First-principles data

crystal  space group  functional  elastic compliance constant s11 at T = 0 K [1/TPa]  elastic compliance constant s22 at T = 0 K [1/TPa]  elastic compliance constant s33 at T = 0 K [1/TPa]  elastic compliance constant s12 at T = 0 K [1/TPa]  elastic compliance constant s13 at T = 0 K [1/TPa]  elastic compliance constant s23 at T = 0 K [1/TPa]
SrAu3In3  Pmmn  r²SCAN  13.5  20.0  11.9  -7.59  -1.99  -6.10